First-principles data

Task: estimate the r2SCAN+rVV10 result for Cs2TlBiF6 (I4/m).
Answer: volume of the conventional unit cell (Z = 2) 447.6 Å³

Task: estimate the HSE06 result for trigonal Mg3Sb2.
Answer: volume of the conventional unit cell 130.7 Å³ and number of atoms in the cell 5

Q: What does PBE give for Lu12Fe2Pb3 (I4/mmm)?
A: The volume of the conventional unit cell is 887.7 Å³ and the number of formula units Z is 2.

Task: estimate the r2SCAN result for Ca2CuGe3 (Pmm2).
Answer: volume of the conventional unit cell (6 atoms) 129.2 Å³

Q: What does PBE give for Na2Au2TeSe (Amm2)?
A: The volume of the conventional unit cell is 315.8 Å³, the number of formula units Z is 2 and the volume per atom is 26.31 Å³.

Q: What does PET-OMATPES (a learned potential that was trained on r2SCAN), at its own relaxed structure and not DFT's give for lawrencite (FeCl2) (R-3m)?
A: The volume of the conventional unit cell (hexagonal axes, Z = 3) is 199.2 Å³.

Task: estimate the HSE03 result for Zr3CdC (Pm-3m).
Answer: volume of the conventional unit cell (5 atoms) 94.52 Å³

Q: What does r2SCAN give for Pd5Pt5Al2 (C2/m)?
A: The volume of the conventional unit cell (Z = 2) is 354.5 Å³.

Task: estimate the r2SCAN result for Nd4TeSe5 (I-4).
Answer: volume of the conventional unit cell 2216 Å³ and number of formula units Z 8

Task: estimate the r2SCAN result for Sc2RhSi2 (C2/m).
Answer: volume of the conventional unit cell 340.2 Å³ and number of formula units Z 4

Task: estimate the r2SCAN result for Zn32Ta15VO72 (P3).
Answer: volume of the conventional unit cell 1306 Å³ and number of atoms in the cell 120

Task: estimate the r2SCAN result for Ta4HfB6 (P2/m).
Answer: volume of the conventional unit cell (Z = 1) 119.5 Å³

Task: estimate the SevenNet-0 (machine-learned potential) result for LaPd5 (P6/mmm).
Answer: volume of the conventional unit cell (Z = 1) 113.7 Å³

Q: What does BEEF-vdW give for PbSn4Se5 (R-3m)?
A: The volume of the conventional unit cell (hexagonal axes) is 877.0 Å³, the number of atoms in the cell is 30 and the volume per atom is 29.23 Å³.

Q: What does HSEsol give for MgRh5 (P-62m)?
A: The volume of the conventional unit cell (Z = 1) is 81.18 Å³ and the volume per atom is 13.53 Å³.

Task: estimate the r2SCAN+D3(BJ) result for InSb (P4/nmm).
Answer: volume of the conventional unit cell 115.7 Å³, number of atoms in the cell 4 and volume per atom 28.92 Å³

Task: estimate the r2SCAN+rVV10 result for RbCd4As3 (R-3m).
Answer: volume of the conventional unit cell (hexagonal axes) 641.0 Å³ and number of formula units Z 3

Task: estimate the optB88-vdW result for PbGeC2 (P-4m2).
Answer: volume of the conventional unit cell 61.16 Å³ and number of atoms in the cell 4

Task: estimate the r2SCAN result for SrLa2WO7 (P21/c).
Answer: volume of the conventional unit cell (44 atoms) 626.6 Å³ and volume per atom 14.24 Å³

Task: estimate the r2SCAN result for KCrSe2 (Fd-3m).
Answer: volume of the conventional unit cell (Z = 16) 1485 Å³ and volume per atom 23.20 Å³

Q: What does r2SCAN give for LaCuO3 (R-3c)?
A: The volume of the conventional unit cell (hexagonal axes) is 343.6 Å³ and the number of atoms in the cell is 30.

Task: estimate the r2SCAN result for Ti4SnP2S (P-6m2).
Answer: volume of the conventional unit cell 133.8 Å³ and number of atoms in the cell 8

Q: What does MACE-MPA-0 (machine-learned potential) give for Pb3Cd2S5 (R-3m)?
A: The volume of the conventional unit cell (hexagonal axes, Z = 3) is 729.7 Å³.

Q: What does r2SCAN give for BaAuP (P63/mmc)?
A: The volume of the conventional unit cell is 154.8 Å³ and the number of formula units Z is 2.